Calculations on monoclinic Pt$_2$IrO$_6$ (C2/m, monoclinic) with r²SCAN yield a highest magnetic moment on any atom of 0.36 μB, a saturation magnetic polarisation J$_s$ of 0.00 T, a magnitude of the spin polarisation of the Fermi-level density of states of 0.00 % and a lowest energy among non-FM spin configurations, referenced to FM of -11 meV per magnetic atom.
Calculations on hexagonal Mo$_4$Co$_3$ (P6/mmm, hexagonal) with r²SCAN yield a highest magnetic moment on any atom of 1.67 μB, a saturation magnetic polarisation J$_s$ of 0.60 T, a magnitude of the spin polarisation of the Fermi-level density of states of 2 % and a lowest energy among non-FM spin configurations, referenced to FM of 7 meV per magnetic atom.
With r²SCAN, we obtain for GdTa4O12 (Pm) (remark: the magnetic order is undecided) a highest magnetic moment on any atom of 6.87 μB, a saturation magnetic polarisation J$_s$ of 0.40 T and a lowest energy among non-FM spin configurations, referenced to FM of 0.0 meV per magnetic atom.
With r2SCAN+U+rVV10, we obtain for orthorhombic BiCo$_2$GaO$_5$ (Pca2$_1$, orthorhombic) a highest magnetic moment on any atom of 2.46 μB, a saturation magnetic polarisation J$_s$ of 0.00 T and a lowest energy among non-FM spin configurations, referenced to FM of -45 meV per magnetic atom.
With r²SCAN, we obtain for monoclinic UCo$_2$Ga (P2$_1$/m, monoclinic) a highest magnetic moment on any atom of 1.21 μB, a saturation magnetic polarisation J$_s$ of 0.00 T and a magnitude of the spin polarisation of the Fermi-level density of states of 0.00 %.
With r2SCAN+U, we obtain for monoclinic Mg$_6$Ni$_3$Fe$_2$O$_{12}$ (C2/m, monoclinic) a highest magnetic moment on any atom of 3.97 μB, a saturation magnetic polarisation J$_s$ of 0.00 T and a lowest energy among non-FM spin configurations, referenced to FM of -142 meV per magnetic atom.
Calculations on monoclinic Cs$_4$FeIrO$_6$ (C2, monoclinic) with r2SCAN+U yield a highest magnetic moment on any atom of 3.71 μB, a saturation magnetic polarisation J$_s$ of 0.00 T and a lowest energy among non-FM spin configurations, referenced to FM of -1 meV per magnetic atom.
With r²SCAN, we obtain for cubic Cr$_3$GaC (Pm$\bar{3}$m, cubic) a highest magnetic moment on any atom of 2.11 μB, a saturation magnetic polarisation J$_s$ of 1.39 T, a magnitude of the spin polarisation of the Fermi-level density of states of 1 % and a lowest energy among non-FM spin configurations, referenced to FM of 17 meV per magnetic atom.
Calculations on Co2ErIn (Pmma, orthorhombic) with r²SCAN (remark: 4f moments left out; the magnetic order is undecided) yield a highest magnetic moment on any atom of 1.89 μB, a saturation magnetic polarisation J$_s$ of 0.00 T, a magnitude of the spin polarisation of the Fermi-level density of states of 0.00 % and a lowest energy among non-FM spin configurations, referenced to FM of -2 meV per magnetic atom.
With r²SCAN, we obtain for LaZr9O20 (P1) (remark: the magnetic order is undecided) a highest magnetic moment on any atom of 0.62 μB, a saturation magnetic polarisation J$_s$ of 0.03 T and a lowest energy among non-FM spin configurations, referenced to FM of 0.0 meV per magnetic atom.
Calculations on triclinic Ag$_8$Hg$_7$WSb$_8$Se$_{16}$ (P1, triclinic) with r2SCAN+rVV10 yield a highest magnetic moment on any atom of 1.03 μB, a saturation magnetic polarisation J$_s$ of 0.00 T, a magnitude of the spin polarisation of the Fermi-level density of states of 0.00 % and a lowest energy among non-FM spin configurations, referenced to FM of -6 meV per magnetic atom.
Calculations on orthorhombic Co$_2$Ni (Immm, orthorhombic) with r²SCAN yield a highest magnetic moment on any atom of 1.96 μB, a saturation magnetic polarisation J$_s$ of 1.59 T, a magnitude of the spin polarisation of the Fermi-level density of states of 75 % and a lowest energy among non-FM spin configurations, referenced to FM of 142 meV per magnetic atom.
Calculations on MnCrNbO6 (P312) with r²SCAN yield a highest magnetic moment on any atom of 2.43 μB, a saturation magnetic polarisation J$_s$ of 0.00 T and a lowest energy among non-FM spin configurations, referenced to FM of -15.2 meV per magnetic atom.
Calculations on GdMnNi2Cu2 (Cmmm) with r²SCAN yield a highest magnetic moment on any atom of 7.20 μB, a saturation magnetic polarisation J$_s$ of 0.44 T, a magnitude of the spin polarisation of the Fermi-level density of states of 42 % and a lowest energy among non-FM spin configurations, referenced to FM of -117 meV per magnetic atom.
Calculations on tetragonal Mg$_3$Co$_4$ZnSnGe$_3$ (P4/nmm, tetragonal) with r²SCAN yield a highest magnetic moment on any atom of 0.75 μB, a saturation magnetic polarisation J$_s$ of 0.00 T, a magnitude of the spin polarisation of the Fermi-level density of states of 0.00 % and a lowest energy among non-FM spin configurations, referenced to FM of -9 meV per magnetic atom.
Calculations on triclinic MgFeVMo$_3$O$_{14}$ (P1, triclinic) with r2SCAN+U yield a highest magnetic moment on any atom of 3.98 μB, a saturation magnetic polarisation J$_s$ of 0.00 T and a lowest energy among non-FM spin configurations, referenced to FM of -4 meV per magnetic atom.
Calculations on rhombohedral Li$_2$Ca$_5$MgSc$_4$O$_{11}$ (R3m, rhombohedral) with r²SCAN (remark: the magnetic order is undecided) yield a highest magnetic moment on any atom of 0.15 μB, a saturation magnetic polarisation J$_s$ of 0.03 T and a magnitude of the spin polarisation of the Fermi-level density of states of 6 %.
With r²SCAN, we obtain for tetragonal Mn$_2$Al (I4/mmm, tetragonal) a highest magnetic moment on any atom of 3.12 μB, a saturation magnetic polarisation J$_s$ of 0.00 T, a magnitude of the spin polarisation of the Fermi-level density of states of 0.00 % and a lowest energy among non-FM spin configurations, referenced to FM of -41 meV per magnetic atom.
Calculations on LiFe2F6 (P42nm) with r2SCAN+U yield a highest magnetic moment on any atom of 4.08 μB, a saturation magnetic polarisation J$_s$ of 0.00 T and a lowest energy among non-FM spin configurations, referenced to FM of -36 meV per magnetic atom.
With r²SCAN, we obtain for Dy2FeGa6 (Fm-3m) (remark: 4f moments left out) a highest magnetic moment on any atom of 2.35 μB, a saturation magnetic polarisation J$_s$ of 0.16 T, a magnitude of the spin polarisation of the Fermi-level density of states of 28 % and a lowest energy among non-FM spin configurations, referenced to FM of 16 meV per magnetic atom.
Calculations on hexagonal Mn$_2$Co$_3$Si (P6$_3$/mmc, hexagonal) with r²SCAN yield a highest magnetic moment on any atom of 3.74 μB, a saturation magnetic polarisation J$_s$ of 1.99 T, a magnitude of the spin polarisation of the Fermi-level density of states of 49 % and a lowest energy among non-FM spin configurations, referenced to FM of 51 meV per magnetic atom.
Calculations on cubic Mg$_3$VO$_4$ (Pm$\bar{3}$m, cubic) with r2SCAN+U yield a highest magnetic moment on any atom of 2.19 μB, a saturation magnetic polarisation J$_s$ of 0.00 T and a lowest energy among non-FM spin configurations, referenced to FM of -107 meV per magnetic atom.
With r2SCAN+U, we obtain for monoclinic BaYNiO$_4$ (P2$_1$/m, monoclinic) (remark: the magnetic order is undecided) a highest magnetic moment on any atom of 1.53 μB, a saturation magnetic polarisation J$_s$ of 0.13 T, a magnitude of the spin polarisation of the Fermi-level density of states of 100 % and a lowest energy among non-FM spin configurations, referenced to FM of 0.0 meV per magnetic atom.
Calculations on hexagonal Ni$_6$Ir (P6$_3$/m, hexagonal) with r²SCAN yield a highest magnetic moment on any atom of 0.84 μB, a saturation magnetic polarisation J$_s$ of 0.81 T, a magnitude of the spin polarisation of the Fermi-level density of states of 76 % and a lowest energy among non-FM spin configurations, referenced to FM of 51 meV per magnetic atom.